First-principles data

At the hybrid DFT (HSE06) level, MnPd4Cu2Ni2 (Imm2) (remark: another spin order may be lower) shows a magnetic moment per formula unit of 6.54 μB.
According to r²SCAN+U, V2Mo3O12 (C2/c) has a magnetic moment per formula unit of 0.00 μB.
At the DFT (r2SCAN) level, NaHF2 (Pnnm, No. 58) shows a magnetic moment per formula unit of 0.00 μB.
According to hybrid DFT (HSE06), FeCo5Ga4 (P4/mmm, No. 123) has a magnetic moment per formula unit of 8.02 μB.
At the DFT (r2SCAN) level, CuHg2AlS4 (I-42m, No. 121) shows a magnetic moment per formula unit of 0.00 μB.
At the DFT (r2SCAN) level, Nb2NH (P63/mmc, No. 194) shows a magnetic moment per formula unit of 0.00 μB.
At the DFT (r2SCAN) level, Mg15NiSi16As32 (P2, No. 3) shows a magnetic moment per formula unit of 0.00 μB.
According to DFT (PBEsol), CoPt4Cu7 (P2/m, No. 10) (remark: another spin order may be lower) has a magnetic moment per formula unit of 2.63 μB.